Simulation summary

[r2SCAN meta-GGA] O4SiTa [No. 12]: unit cell volume = 687.8 Å³, number of formula units Z = 8
[r2SCAN+U] Cl6KNpSr [No. 163]: cell volume = 617.8 Å³, number of atoms in the cell = 18
[SevenNet-0 (machine-learned potential)] AsCd2I [No. 156]: volume of the conventional unit cell = 145.3 Å³, number of atoms in the cell = 4
[r2SCAN+rVV10] HgSe2W [No. 187]: unit cell volume (Z = 1) = 90.16 Å³